Simulation summary

- Sr2Ag2ZrS5 [C2/m]: HSE06 with spin–orbit coupling undoped Seebeck coefficient (best conducting, 600 K) -280 μV/K, undoped Seebeck coefficient (best conducting, 900 K) -303 μV/K, undoped Seebeck coefficient (second, 600 K) 353 μV/K, undoped Seebeck coefficient (second, 900 K) 222 μV/K, undoped Seebeck coefficient (third, 600 K) 91 μV/K, undoped Seebeck coefficient (third, 900 K) 141 μV/K
- G-phase Ta6Co16Ge7: r²SCAN calculated band gap 0.00 eV
- Ni9In2GaN3 [P-3m1]: PET-OMat-S (machine-learned potential) formation energy -0.12 eV per atom
- SrSO3 [P21/m]: r2SCAN shifted to the HSE06 gap refractive index at long wavelengths 1.74, electronic permittivity 3.04, refractive index at 589 nm 1.76, birefringence at long wavelengths 0.099, birefringence at 589 nm 0.104, Abbe number 54
- Fe3Rh [Immm]: r²SCAN field gradient Vzz (Rh) 1.34 ×10²¹ V/m², field gradient's asymmetry (Rh) 0.05
- MgSn2O3 [Pnma], self-trapped electron polaron: r²SCAN (remark: no self-trapped carrier was found) trapping energy 0.00 eV
- C15H13NO3 [P-1]: r2SCAN+rVV10 shifted to the HSE06 gap calculated onset above band gap 0.06 eV, onset of direct absorption at 10 per μm 3.08 eV, direct absorption at 589 nm 0.00 per μm, efficiency of an ideal solar cell 0.5 μm thick by direct absorption 9.1 %
- In2GaAlP4 [P-42c]: r²SCAN density 4.09 g/cm³, energy above competing phases 14 meV/atom, cohesive energy 3.59 eV/atom
- non-crystalline O45.45Hf18.18Si18.18N18.18, H interstitial (H_i), mean value for the sites sampled: r²SCAN (remark: the same calculation in HSE06 failed its lab check in oxides; a learned potential made the glass) transition level above valence band (+1/0) 2.93 eV, transition level above valence band (0/-1) 1.47 eV, transition level above valence band (+1/-1) 2.20 eV
- Ba2SrIr [Cmmm]: r2SCAN+rVV10 energy above hull 71 meV/atom, cohesive energy 3.62 eV/atom, density 4.92 g/cm³, formation energy with spin-orbit coupling -0.091 eV/atom
- Ga2V2S5 [R3m], start: r²SCAN: G₀W₀@r2SCAN band gap by G0W0 from r2SCAN 0.91 eV, least direct gap within one spin by G0W0 from r2SCAN 1.01 eV, splitting of the conduction edge between the spins by G0W0 from r2SCAN 0.00 eV, splitting of the valence edge between the spins by G0W0 from r2SCAN 0.00 eV
- Ag2HfTeO6 [Fm-3m]: r²SCAN elastic constant (C11) 392 GPa, elastic constant (C12) 93.9 GPa, elastic constant (C44) 70.6 GPa